{"formula": "Zr in place of Mo at the interface of Mo(110) on 4H-SiC(0001)", "case": "1.22×10¹⁴ per cm²", "xc": "HSE06", "remark": "the cell has a built-in field; an idealized interface; the same calculation in r2SCAN failed its lab check on Si and Ge", "Schottky barrier height for electrons, φBn [eV]": 2.02, "p-type Schottky barrier height [eV]": 1.12}
{"formula": "PdTe2", "sg": "P-3m1", "xc": "PBEsol + SOC", "Tc (μ* = 0.10) [K]": 1.7, "Tc (μ* = 0.16) [K]": 0.55}